According to r2SCAN, CaAg2ZrF8 (space group I-4) has a cell volume per atom of 14.0 Å^3/atom.
At the r2SCAN level, Y4Ru4Ga (space group C2/m, No. 12) shows a cell volume per atom of 21.3 Å^3/atom.
According to SevenNet-0 (machine-learned potential), YZrSb (space group I4/mmm, No. 139) has a cell volume per atom of 25.5 Å^3/atom.
According to HSE06, BaNpO4 (space group Pbcm, No. 57) has a cell volume per atom of 15.8 Å^3/atom.
At the r2SCAN+rVV10 level, K7OI4 (space group C2/m, No. 12) shows a cell volume per atom of 41.7 Å^3/atom.
According to r2SCAN, YZrRe3Ir (space group P6_3mc, No. 186) has a cell volume per atom of 17.8 Å^3/atom.
At the rVV10 level, C10H6Cl2N4 (space group P-1, No. 2) shows a cell volume per atom of 11.4 Å^3/atom.
According to PET-OMat-S (machine-learned potential), Ti2GaAl3 (space group Cmmm, No. 65) has a cell volume per atom of 15.9 Å^3/atom.